Calculated properties

DFT-PBEsol run on Ir₃Zn₄ in R3̄m, no. 166 finished: cell volume (hexagonal axes, Z = 3) = 307.3 Å³
DFT-r2SCAN run on Zn₂SnSe₄ in I4̄, no. 82 finished: cell volume = 359.0 Å³, number of formula units Z = 2